Simulation summary

compound	symmetry	theory	result
Cs<sub>2</sub>MgPbSe<sub>2</sub>S<sub>2</sub>	#5	HSE06 hybrid DFT	cell volume V (16 atoms) 526.8 Å³
diindium trisulfide	#9	r2SCAN meta-GGA	conventional cell volume 537.3 Å³; number of formula units Z 4; volume per atom 26.86 Å³
lead(II) titanate	#99	DFT (PBEsol)	cell volume V (Z = 1) 62.63 Å³
B<sub>4</sub>P<sub>2</sub>AsSb	#115	GFN1-xTB (tight binding)	unit-cell volume (8 atoms) 106.6 Å³; volume per atom 13.32 Å³
KNaLi2Te2	Pmma	SevenNet-l3i5 (machine-learned potential)	unit cell volume 336.1 Å³; number of formula units Z 2
Ta<sub>7</sub>Mo	#123	DFT-LDA	unit cell volume (8 atoms) 135.9 Å³; volume per atom 16.99 Å³
Ag<sub>2</sub>CdSnSe<sub>3</sub>S	#8	r2SCAN+rVV10	unit-cell volume 425.8 Å³; number of formula units Z 2; volume per atom 26.61 Å³
HfZr<sub>3</sub>C<sub>3</sub>N	#160	PET-OMat-S (machine-learned potential)	unit cell volume (hexagonal axes, 24 atoms) 305.5 Å³; volume per atom 12.73 Å³